First-principles data

PrHgTl (P-62m)
functional: r2SCAN
unit cell volume (9 atoms): 248.2 Å³

LiAgGa2Te4 (I-4)
functional: PET-OMAD-S (machine-learned potential)
volume of the unit cell (16 atoms): 472.9 Å³

TiGe2O6 (C2/c)
functional: r2SCAN
unit-cell volume (Z = 4): 463.0 Å³
volume per atom: 12.86 Å³

RuIr (P-6m2)
functional: PBEsol
unit cell volume (2 atoms): 27.40 Å³